r2SCAN predicts that rhombohedral Al1 Fe8 Ta1 Zr2 (#160) has a density of states at the Fermi level with spin-orbit coupling of 0.52 per eV per atom and a SOC-corrected cohesive energy of 5.10 eV/atom. r2SCAN gives BaIr4Si4 (I4/m) a density of states at the Fermi level with spin-orbit coupling of 0.38 per eV per atom. r2SCAN predicts that tetragonal Rh1 Sn3 Sr1 (#107) has a density of states at the Fermi level with spin-orbit coupling of 0.36 per eV per atom. r2SCAN predicts that tetragonal Bi1 Nb1 Zr2 (#123) has a density of states at the Fermi level with spin-orbit coupling of 0.60 per eV per atom. r2SCAN predicts that monoclinic C2 S1 Th2 (#15) has a density of states at the Fermi level with spin-orbit coupling of 0.34 per eV per atom. r2SCAN predicts that orthorhombic Hf5 Mn6 Nb1 (#71) has a density of states at the Fermi level with spin-orbit coupling of 0.88 per eV per atom and a SOC-corrected cohesive energy of 4.68 eV/atom. r2SCAN predicts that tetragonal C5 Ta1 Ti4 (#87) has a density of states at the Fermi level with spin-orbit coupling of 0.20 per eV per atom and a SOC-corrected cohesive energy of 7.39 eV/atom. r2SCAN gives tetragonal Rh1 Ta1 Ti1 W1 (#99) a density of states at the Fermi level with spin-orbit coupling of 0.54 per eV per atom and a SOC-corrected cohesive energy of 6.66 eV/atom. r2SCAN predicts that orthorhombic Hf3 Rh5 (#55) has a density of states at the Fermi level with spin-orbit coupling of 0.40 per eV per atom and a SOC-corrected cohesive energy of 6.49 eV/atom. r2SCAN+rVV10 predicts that Ba2InBiSb (P21/m) has a density of states at the Fermi level with spin-orbit coupling of 0.20 per eV per atom. r2SCAN gives tetragonal In1 Ta3 (#123) a density of states at the Fermi level with spin-orbit coupling of 0.53 per eV per atom. r2SCAN gives Mg4In4Sn5 (I4/m) a density of states at the Fermi level with spin-orbit coupling of 0.42 per eV per atom. r2SCAN predicts that orthorhombic Al2 Au1 Sr1 (#63) has a density of states at the Fermi level with spin-orbit coupling of 0.51 per eV per atom. r2SCAN predicts that cubic Os1 Pt1 Sc2 (#225) has a density of states at the Fermi level with spin-orbit coupling of 0.20 per eV per atom and a SOC-corrected cohesive energy of 6.13 eV/atom. r2SCAN gives orthorhombic Ag1 Au2 Hf1 (#59) a density of states at the Fermi level with spin-orbit coupling of 0.40 per eV per atom. r2SCAN+rVV10 predicts that tetragonal As1 Sn5 Te4 (#79) has a density of states at the Fermi level with spin-orbit coupling of 0.36 per eV per atom.